Calculations on Os on SiGe(110) with r2SCAN with HSE06 band edges yield a Schottky barrier height for electrons of 0.538 eV and a Schottky barrier height for holes of 0.496 eV. With r2SCAN with HSE06 band edges, we obtain for PtSi on 4H-SiC(0001) (remark: this method failed its lab check) a Schottky barrier height for electrons of 1.73 eV and a Schottky barrier height for holes of 1.40 eV. Calculations on a Ta(110) coating on YF3(010) (β-YF3 structure) with r2SCAN+rVV10 with HSE06 band edges yield a Schottky barrier height for electrons of 3.34 eV. Calculations on an α-Al(100)/orthorhombic Ag2O3(010) Schottky contact with r2SCAN+rVV10 with HSE06 band edges (remark: this method failed a lab check: a barrier's change between two metals on one substrate) yield a Schottky barrier height for electrons of 0.244 eV and a Schottky barrier height for holes of 1.46 eV. Calculations on I4/mmm NbGa3(101) on Cmcm CaPtO3(010) with r2SCAN+rVV10 with HSE06 band edges (remark: this method failed a lab check: a barrier's change between two metals on one substrate) yield a Schottky barrier height for electrons of 1.11 eV and a Schottky barrier height for holes of 2.00 eV. Calculations on Im-3m Mo(100) on R-3m LaCuO2(01-12) with r2SCAN+rVV10 with HSE06 band edges (remark: this method failed a lab check: a barrier's change between two metals on one substrate) yield a Schottky barrier height for electrons of 1.57 eV and a Schottky barrier height for holes of 2.24 eV. Calculations on a tetragonal NbP(103)/cubic CaF2(111) Schottky contact with r2SCAN+rVV10 with HSE06 band edges (remark: this method failed a lab check: a barrier's change between two metals on one substrate) yield a Schottky barrier height for electrons of 3.57 eV and a Schottky barrier height for holes of 5.92 eV. With r2SCAN with HSE06 band edges, we obtain for the WSi2/AlGaSb2(001) interface (remark: this method failed a lab check: a barrier's change between two contacts on one III–V crystal; this method failed a lab check: a barrier's change between two nitrides or other such compounds on Si or Ge) a Schottky barrier height for electrons of 0.554 eV and a Schottky barrier height for holes of 0.294 eV. Calculations on a marcasite-type NiSb2(101)/hexagonal CdS(10-10) Schottky contact with r2SCAN+rVV10 with HSE06 band edges (remark: this method failed a lab check: a barrier's change between two metals on one substrate) yield a Schottky barrier height for electrons of 0.426 eV and a Schottky barrier height for holes of 1.76 eV. Calculations on the TaC(100)/1L-SnSe2 junction with r2SCAN+rVV10 with HSE06 band edges (remark: the sheet didn't stay whole; this method failed a lab check: a barrier's change between two contacts, against spectra) yield a Schottky barrier height for electrons of 0.051 eV and a Schottky barrier height for holes of 1.384 eV. With r2SCAN with HSE06 band edges, we obtain for the Ti3Sb/AlN(0001) interface (remark: this method failed its lab check) a Schottky barrier height for electrons of 2.41 eV and a Schottky barrier height for holes of 3.19 eV. Calculations on Ni3Ge on diamond(001) with r2SCAN with HSE06 band edges (remark: this method failed its lab check) yield a Schottky barrier height for electrons of 4.50 eV and a Schottky barrier height for holes of 0.79 eV. With r2SCAN+rVV10 with HSE06 band edges, we obtain for a rhombohedral Ni3S2(01-12)/monoclinic Cu2SiSe3(010) Schottky contact (remark: this method failed a lab check: a barrier's change between two metals on one substrate) a Schottky barrier height for electrons of 0.69 eV and a Schottky barrier height for holes of 0.72 eV. Calculations on a monoclinic NbSb2(20-1)/cubic GaSb(110) Schottky contact with r2SCAN+rVV10 with HSE06 band edges (remark: this method failed a lab check: a barrier's change between two metals on one substrate) yield a Schottky barrier height for electrons of 0.52 eV and a Schottky barrier height for holes of 0.09 eV. With r2SCAN+rVV10 with HSE06 band edges, we obtain for Fm-3m Cu(110) on P21/c La2SiO5(100) (remark: this method failed a lab check: a barrier's change between two metals on one substrate) a Schottky barrier height for electrons of 2.30 eV and a Schottky barrier height for holes of 3.94 eV. With r2SCAN with HSE06 band edges, we obtain for the Re/InP(001) interface (remark: this method failed a lab check: a barrier's change between two contacts on one III–V crystal; this method failed a lab check: a barrier's change between two nitrides or other such compounds on Si or Ge) a Schottky barrier height for electrons of 0.334 eV and a Schottky barrier height for holes of 1.00 eV. With r2SCAN+rVV10 with HSE06 band edges, we obtain for a cubic TbHg(100)/cubic Cu3TaSe4(100) Schottky contact (remark: this method failed a lab check: a barrier's change between two metals on one substrate; 4f levels left out) a Schottky barrier height for electrons of 0.922 eV and a Schottky barrier height for holes of 1.47 eV. With r2SCAN with HSE06 band edges, we obtain for the Cr/GaAs(001) interface (remark: this method failed a lab check: a barrier's change between two contacts on one III–V crystal; this method failed a lab check: a barrier's change between two nitrides or other such compounds on Si or Ge) a Schottky barrier height for electrons of 0.641 eV and a Schottky barrier height for holes of 0.584 eV. Measurements on Cr on GaAs find a Schottky barrier for electrons of 0.8 eV (film, 1e+16 carriers per cm³, MOCVD-grown GaAs, metal deposited in UHV, I-V) and a Schottky barrier for holes of 0.56 eV (thick diode, I-V). With r2SCAN+rVV10 with HSE06 band edges, we obtain for an α-Ta(110)/trigonal Sm2O2Se(01-11) Schottky contact (remark: this method failed a lab check: a barrier's change between two metals on one substrate; 4f levels left out) a Schottky barrier height for electrons of 0.475 eV and a Schottky barrier height for holes of 2.50 eV. With r2SCAN with HSE06 band edges, we obtain for the TiGe2/AlAs(001) interface (remark: this method failed a lab check: a barrier's change between two contacts on one III–V crystal; this method failed a lab check: a barrier's change between two nitrides or other such compounds on Si or Ge) a Schottky barrier height for electrons of 0.860 eV and a Schottky barrier height for holes of 1.13 eV. Calculations on a cubic NbN(100)/tetragonal K2HgO2(001) Schottky contact with r2SCAN+rVV10 with HSE06 band edges (remark: this method failed a lab check: a barrier's change between two metals on one substrate) yield a Schottky barrier height for electrons of 1.64 eV and a Schottky barrier height for holes of 1.64 eV. Calculations on the Mo/GaAs(001) interface with r2SCAN with HSE06 band edges (remark: this method failed a lab check: a barrier's change between two contacts on one III–V crystal; this method failed a lab check: a barrier's change between two nitrides or other such compounds on Si or Ge) yield a Schottky barrier height for electrons of 0.719 eV and a Schottky barrier height for holes of 0.507 eV. When Mo on GaAs is measured, the Schottky barrier for electrons is 0.9 eV (300 K, n-type, chemically etched surface, I-V) and the Schottky barrier for holes is 0.575 eV (p++ heavily doped). With r2SCAN+rVV10 with HSE06 band edges, we obtain for a Pd(111) coating on Nb2O5(111) (B-type pentoxide structure) a Schottky barrier height for electrons of 1.10 eV. Calculations on a rhombohedral LiPb(11-20)/pyrochlore-type La2Zr2O7(110) Schottky contact with r2SCAN+rVV10 with HSE06 band edges (remark: this method failed a lab check: a barrier's change between two metals on one substrate) yield a Schottky barrier height for electrons of 1.71 eV and a Schottky barrier height for holes of 3.84 eV. Calculations on an α-Al(110)/C-type Gd2O3(110) Schottky contact with r2SCAN+rVV10 with HSE06 band edges (remark: this method failed a lab check: a barrier's change between two metals on one substrate; 4f levels left out) yield a Schottky barrier height for electrons of 0.692 eV and a Schottky barrier height for holes of 4.70 eV. Calculations on the LaSn3/c-BN(110) interface with r2SCAN with HSE06 band edges (remark: this method failed its lab check) yield a Schottky barrier height for electrons of 2.25 eV and a Schottky barrier height for holes of 3.53 eV. With r2SCAN+rVV10 with HSE06 band edges, we obtain for an orthorhombic Ni2Si(100)/orthorhombic Sb2S3(101) Schottky contact (remark: this method failed a lab check: a barrier's change between two metals on one substrate) a Schottky barrier height for electrons of 0.775 eV and a Schottky barrier height for holes of 1.01 eV. Calculations on a CuZn(110) coating on YVO4(110) (zircon structure) with r2SCAN+rVV10 with HSE06 band edges yield a Schottky barrier height for electrons of 0.36 eV. With r2SCAN with HSE06 band edges, we obtain for the VNi2Ga/4H-SiC(000-1) interface (remark: this method failed its lab check) a Schottky barrier height for electrons of 1.41 eV and a Schottky barrier height for holes of 1.73 eV. Calculations on the ZrSi2/Ge(110) interface with r2SCAN with HSE06 band edges yield a Schottky barrier height for electrons of 0.581 eV and a Schottky barrier height for holes of 0.0713 eV. With r2SCAN+rVV10 with HSE06 band edges, we obtain for a cubic RuAl(100)/monoclinic Y2Si2O7(010) Schottky contact (remark: this method failed a lab check: a barrier's change between two metals on one substrate) a Schottky barrier height for electrons of 2.83 eV and a Schottky barrier height for holes of 3.79 eV. With r2SCAN+rVV10 with HSE06 band edges, we obtain for a tetragonal TiAl3(112)/SiO2(101) (P41212) Schottky contact (remark: this method failed a lab check: a barrier's change between two metals on one substrate) a Schottky barrier height for electrons of 2.44 eV and a Schottky barrier height for holes of 5.12 eV.